DFT results

When niobium diarsenide (space group No. 12) is calculated with DFT (r2SCAN), the ε2^inter(0.5 eV) is 17, the ε2^inter(0.75 eV) is 16, the ε2^inter(1 eV) is 16, the ε2^inter(1.25 eV) is 14, the ε2^inter(1.5 eV) is 15 and the ε2^inter(2 eV) is 18. When Li4CoF6 (lithium cobalt fluoride) (space group No. 63) is calculated with r2SCAN+U, the magnetization is 0.36 T. When MgHg3S4 (space group P3m1) (+6.75% shear strain between [1-100] and [0001]) is calculated with PBEsol0, the calculated minimum direct band gap is 1.524 eV. We ran DFT (r2SCAN) on CuNiCoS4 (copper nickel cobalt sulfide) (space group No. 74) and found that its average volume per atom is 15 Å^3/atom. We ran DFT (r2SCAN) on PdPt2Bi2 (space group R-3m) and found that its G is 28.2 GPa, its modulus of elasticity is 78.5 GPa, its Poisson ratio (ν) is 0.39, its ρ is 14.2 g/cm3, its bulk modulus is 120 GPa and its universal anisotropy index A^U is 1.5. We ran r2SCAN+U on SnVO2 (tin vanadium oxide) (space group No. 12) and found that its rms vibrational amplitude of tin along a single axis at T = 298 K is 0.097 Å, its rms vibrational amplitude of vanadium along a single axis at T = 298 K is 0.068 Å and its rms vibrational amplitude of oxygen along a single axis at T = 298 K is 0.077 Å. When ZnIn2TeSe3 (space group No. 1) is calculated with r2SCAN with spin–orbit coupling, the intrinsic Seebeck coefficient along the direction of highest electrical conductivity at 600 K is -224 μV/K, the intrinsic Seebeck coefficient along the direction of highest electrical conductivity at 900 K is -198 μV/K, the intrinsic S at T = 600 K along the principal axis with the second-largest σ is -841 μV/K, the intrinsic S at T = 900 K along the principal axis with the second-largest σ is -572 μV/K, the thermoelectric power of the undoped crystal along its least conducting principal axis at 600 K is -786 μV/K and the thermoelectric power of the undoped crystal along its least conducting principal axis at 900 K is -510 μV/K. When PdSn (space group P63/mmc) is calculated with DFT (r2SCAN), the resistivity × MFP, worst axis is 13.7 ×10⁻¹⁶ Ω m². We ran r2SCAN+rVV10 on amorphous Ge44Si22Se34 (remark: a learned potential made the glass) and found that its harmonic specific heat at 100 K is 0.226 J/g·K, its harmonic specific heat at 150 K is 0.285 J/g·K, its harmonic specific heat at 200 K is 0.318 J/g·K, its harmonic specific heat at 250 K is 0.338 J/g·K, its harmonic specific heat at 300 K is 0.350 J/g·K and its harmonic specific heat at 400 K is 0.364 J/g·K. When the (411) facet of NiPt8 intermetallic (space group No. 139) is calculated with DFT (r2SCAN), the work function is 5.4 eV. When Ti3V2O9 (space group C2/c) is calculated with r2SCAN+U and HSE06, the highest longitudinal-optic (LO) polar mode frequency is 834 cm⁻¹. We ran r2SCAN+rVV10 with HSE06 band edges on tetragonal CaHBr(001) contacted by tetragonal MoO2(100) (remark: this method failed a lab check: a barrier's change between two metals on one substrate) and found that its electron barrier height is 3.99 eV and its hole barrier height is 1.17 eV.